PBEsol predicts that WNb2 (P-3m1, no. 164) has a unit cell volume of 50.17 Å³, a number of formula units Z of 1 and a volume per atom of 16.72 Å³.